Calculated properties

V(110)/anatase-type TiO₂(101) stack by r2SCAN+rVV10 with HSE06 band edges → n-type Schottky barrier height 0.00739 eV
film of Na on GaAs(001) by r2SCAN with HSE06 band edges (remark: this method failed a lab check: a barrier's change between two contacts on one III–V crystal; this method failed a lab check: a barrier's change between two nitrides or other such compounds on Si or Ge) → n-type Schottky barrier height 0.47 eV, p-type Schottky barrier height 0.75 eV
TaC on ZnTe(110) by r2SCAN with HSE06 band edges (remark: this method failed a lab check: a barrier's change between two contacts on one III–V crystal; this method failed a lab check: a barrier's change between two nitrides or other such compounds on Si or Ge) → n-type Schottky barrier height 1.33 eV, p-type Schottky barrier height 0.632 eV
amorphous Al₂Mg₂O₅/Ge interface by r2SCAN with hybrid band edges (remark: a learned potential made the glass; this method failed its lab check) → conduction band offset (Al₂Mg₂O₅ relative to Ge) 2.517 eV, valence band offset (hole barrier) 3.456 eV
amorphous HfZnO₃/4H-SiC interface by r2SCAN with hybrid band edges (remark: a learned potential made the glass; this method failed a lab check: barrier for electrons) → conduction band offset (HfZnO₃ relative to 4H-SiC) -0.106 eV
Pm-3m RbAu(110) covered by Fm-3m CoSi₂(111) by r2SCAN+rVV10 with HSE06 band edges (remark: this method failed a lab check: a barrier's change between two metals on one substrate) → n-type Schottky barrier height 0.129 eV, p-type Schottky barrier height 0.0508 eV
the interface of ErAs(001) on GaAs(001), ending in As by r²SCAN (remark: an idealized interface; this method failed its lab check on Si and Ge) → electron barrier height 0.99 eV, Schottky barrier height to p-type material, φ_Bp -0.03 eV
film of VNi₂ on SiGe(001) by r2SCAN with HSE06 band edges (remark: this method failed its lab check) → n-type Schottky barrier height 0.73 eV, p-type Schottky barrier height 0.30 eV
P6₃mc CdS(11-20) covered by C2/m NbTe₂(20-1) by r2SCAN+rVV10 with HSE06 band edges (remark: this method failed a lab check: a barrier's change between two metals on one substrate) → n-type Schottky barrier height 0.900 eV, p-type Schottky barrier height 1.29 eV
Ca on ZnSe(110) by r2SCAN with HSE06 band edges (remark: this method failed a lab check: a barrier's change between two contacts on one III–V crystal; this method failed a lab check: a barrier's change between two nitrides or other such compounds on Si or Ge) → n-type Schottky barrier height 0.521 eV, p-type Schottky barrier height 1.77 eV
In(101)/β-gallia-type Ga₂O₃(100) stack by r2SCAN+rVV10 with HSE06 band edges → n-type Schottky barrier height 0.306 eV
Ni3Ge on GaN(000-1) by r2SCAN with HSE06 band edges (remark: this method failed its lab check) → n-type Schottky barrier height 1.59 eV, p-type Schottky barrier height 1.56 eV
Fm-3m CoSi2(110) on P63mc MgTe(11-20) by r2SCAN+rVV10 with HSE06 band edges (remark: this method failed a lab check: a barrier's change between two metals on one substrate) → n-type Schottky barrier height 1.57 eV, p-type Schottky barrier height 1.54 eV
Al on Ga2AsSb(110) by r2SCAN with HSE06 band edges (remark: this method failed a lab check: a barrier's change between two contacts on one III–V crystal; this method failed a lab check: a barrier's change between two nitrides or other such compounds on Si or Ge) → n-type Schottky barrier height 0.177 eV, p-type Schottky barrier height 0.235 eV
Pnma Ni2Si(001) on F-43m CuI(100), fit 2 by r2SCAN+rVV10 with HSE06 band edges (remark: this method failed a lab check: a barrier's change between two metals on one substrate) → n-type Schottky barrier height 1.73 eV, p-type Schottky barrier height 0.824 eV
substitutional Zr on the Mo site at the MoSi₂(001)/Si(110) interface, 2D concentration of 1.59×10¹⁴ atoms per cm² by r²SCAN (remark: an idealized interface; this method failed its lab check) → electron barrier height 0.49 eV, Schottky barrier height to p-type material, φ_Bp 0.29 eV